formula & space group & case & functional & result \\
\hline
ε-zirconium(II) hydride & I4/mmm & - & DFT-r2SCAN & plasma frequency along the a axis 3.7 eV; ωp (E ∥ c) 3.8 eV \\
DyNi3Al9 & R32 & - & DFT-r2SCAN & density of electronic states at εF 0.17 per eV per atom \\
dicadmium stannate (Cd2SnO4) & C2/m & (100)-oriented surface, film thickness 10.0 Å & DFT (LDA) & CBM depth below vacuum 6.08 eV \\
Cu2InGaO4 & R-3m & - & SevenNet-l3i5 (machine-learned potential) & formation energy from the elements -1.20 eV atom⁻¹ \\